DFT results

WCuNi2 (#119) by r²SCAN -> conventional cell volume (Z = 2) 95.50 Å³, volume per atom 11.94 Å³
LaBiO2Se (#107) by r²SCAN+rVV10 -> unit cell volume 192.3 Å³, number of formula units Z 2, volume per atom 19.23 Å³
WSbI (P-6m2) by LDA -> unit cell volume 136.9 Å³, number of atoms in the cell 6, volume per atom 22.81 Å³
BaCoOS (Cmcm) by r²SCAN -> unit cell volume (16 atoms) 306.6 Å³
Hg3GeO4 (P1) by r²SCAN -> unit-cell volume 145.2 Å³, number of formula units Z 1
Cu2AuGe (Pmma) by r²SCAN -> unit cell volume (Z = 20) 1238 Å³
Rb6ZnS4 (#186) by r²SCAN+rVV10 -> cell volume V (22 atoms) 698.3 Å³
Ta2Ru2RhCo3 (#12) by HISS+SOC -> cell volume V 212.1 Å³, number of formula units Z 2, volume per atom 13.26 Å³
Ga2TiS5 (Pnma) by r²SCAN+rVV10 -> cell volume (32 atoms) 670.4 Å³
Y2Si3O3N4 (#4) by r²SCAN+rVV10 -> unit-cell volume 282.0 Å³, number of atoms in the cell 24, volume per atom 11.75 Å³
VAlB (#63) by r²SCAN -> unit-cell volume (12 atoms) 130.0 Å³
AuInMoS4 (#3) by r²SCAN+rVV10 -> cell volume V (Z = 4) 639.5 Å³
cuprous selenide (#96) by r²SCAN+rVV10 -> unit cell volume (Z = 4) 192.8 Å³
Ba2Ca2SiGeSe8 (#6) by MACE-MPA-0 (machine-learned potential) -> volume of the unit cell 413.4 Å³, number of formula units Z 1, volume per atom 29.53 Å³
Ta4TiNbC2N4 (#156) by MACE-MPA-0 (machine-learned potential) -> unit cell volume (12 atoms) 130.9 Å³, volume per atom 10.91 Å³
bismuth triselenide (#8) by SevenNet-0+D3(BJ) (machine-learned potential) -> unit cell volume 284.0 Å³, number of atoms in the cell 10, volume per atom 28.40 Å³
CsK3Ag4O4 (Imm2) by PBEsol -> unit cell volume 550.4 Å³, number of formula units Z 2, volume per atom 22.93 Å³
BaGdGe2 (#63) by PBEsol -> unit cell volume (Z = 4) 434.5 Å³, volume per atom 27.16 Å³
carborundum (#194) by PBEsol -> unit-cell volume (Z = 2) 33.60 Å³, volume per atom 8.401 Å³
Rb4Ho4TcGe (#2) by r²SCAN -> cell volume (Z = 4) 2766 Å³, volume per atom 69.16 Å³
GeAsN3 (#4) by HSE06 -> unit cell volume 132.9 Å³, number of atoms in the cell 10
Li2CuW2O8 (#2) by SevenNet-0 (machine-learned potential) -> unit cell volume (13 atoms) 148.0 Å³
CrSnS2 (R-3m) by r²SCAN -> volume of the unit cell (hexagonal axes, Z = 3) 250.7 Å³, volume per atom 20.89 Å³
Mg2In3AlO8 (R-3m) by r²SCAN+rVV10 -> cell volume (hexagonal axes) 498.8 Å³, number of atoms in the cell 42
magnesium aluminum oxide spinel (#227) by r²SCAN -> unit cell volume (56 atoms) 528.4 Å³
Ca2HfSnO6 (#12) by PBEsol -> cell volume V (Z = 2) 252.5 Å³
In2Al2As3Sb (#6) by r²SCAN -> unit-cell volume 217.0 Å³, number of formula units Z 1
SnCd2HgSe4 (#82) by HSE06 -> volume of the unit cell (16 atoms) 502.0 Å³
Rb3LuCl6 (#148) by HSE06 -> volume of the conventional unit cell (hexagonal axes, Z = 3) 1068 Å³, volume per atom 35.61 Å³
sodium chlorostannate (#146) by r²SCAN -> volume of the conventional unit cell (hexagonal axes, Z = 3) 723.9 Å³
GeSi2O6 (#5) by PBE+D3(BJ) -> cell volume V (18 atoms) 228.4 Å³
bct elemental tin (#139) by PBEsol -> unit cell volume 52.41 Å³, number of atoms in the cell 2, volume per atom 26.21 Å³